Simulation summary

Formula; Symmetry; Theory; Result
Se1 Sn2 Te1; P2₁/c, #14; r²SCAN+rVV10; "cell volume V 475.7 Å³; number of atoms in the cell 16"
γ-lithium boron nitride; -; DFT (r2SCAN); "cell volume V 443.0 Å³; number of formula units Z 8; volume per atom 9.230 Å³"
Ag6 K2 S7; P3, #143; DFT (r2SCAN); "cell volume V 405.9 Å³; number of formula units Z 1"
Co1 Nb4 Pd1 Ti6; I4/mmm, #139; vdW-DF3-opt2; "cell volume V 384.7 Å³; number of atoms in the cell 24; volume per atom 16.03 Å³"
F1 Nb1 O1; P1̄, #2; DFT (r2SCAN); "cell volume V (18 atoms) 239.2 Å³; volume per atom 13.29 Å³"
potassium tetraperoxochromate(V); I4̄2m, #121; DFT (r2SCAN); cell volume V (24 atoms) 338.6 Å³
Ti2BeSi; Amm2; DFT (r2SCAN); cell volume V (8 atoms) 111.6 Å³
w-boron arsenide; -; PET-MAD-S 1.6 (machine-learned potential); "cell volume V 54.89 Å³; number of atoms in the cell 4; volume per atom 13.72 Å³"
Se1 Sn2 Te2 Zn1; P3m1, #156; PET-OMat-S (machine-learned potential); cell volume V (6 atoms) 179.0 Å³
As2 In5 P2 Sb1; R3m, #160; DFT (r2SCAN); "cell volume V (hexagonal axes, 30 atoms) 859.6 Å³; volume per atom 28.65 Å³"
Ti3Cr3O; Fd-3m; DFT (PBEsol); "cell volume V 1363 Å³; number of atoms in the cell 112"
V1 W1; Pm3̄m, #221; DFT (r2SCAN); "cell volume V 28.82 Å³; number of formula units Z 1"
Nb1 Si8 Ti3; Pmm2, #25; MACE-MPA-0 (machine-learned potential); "cell volume V 173.5 Å³; number of formula units Z 1; volume per atom 14.46 Å³"
Ba1 Hf2 O6 Sr1; I4̄2m, #121; PET-OMAD-S (machine-learned potential); "cell volume V 277.6 Å³; number of formula units Z 2"
Co7 Sn4; P6̄m2, #187; PET-OMat-S (machine-learned potential); cell volume V (Z = 1) 161.8 Å³
Ba2 O6 Sb1 Sc1; Fm3̄m, #225; WC; cell volume V (40 atoms) 557.1 Å³
Hf1 O6 Pb2 Ti1; P4/mmm, #123; DFT-LDA; "cell volume V 127.1 Å³; number of atoms in the cell 10"
La2CoMnO6; R-3; SevenNet-0 (machine-learned potential); cell volume V (hexagonal axes, Z = 3) 361.9 Å³
Al1 Ga1 In2 S4; Cm, #8; DFT (r2SCAN); "cell volume V 384.2 Å³; number of formula units Z 2"
Cd1 Eu2 Se3; Pnma, #62; PBE+U; cell volume V (Z = 4) 691.7 Å³
CsInCl3; Pm-3m; DFT-LDA; "cell volume V (Z = 1) 147.5 Å³; volume per atom 29.49 Å³"
Ir1 Na4 O4; I4/m, #87; SevenNet-l3i5 (machine-learned potential); cell volume V (18 atoms) 253.7 Å³
B1 N2 Zr4; C2/m, #12; r²SCAN+rVV10; cell volume V (14 atoms) 205.8 Å³
Bi1 I6 In2 Li1; R3, #146; vdW-DF3-opt2; "cell volume V (hexagonal axes) 1295 Å³; number of formula units Z 3; volume per atom 43.17 Å³"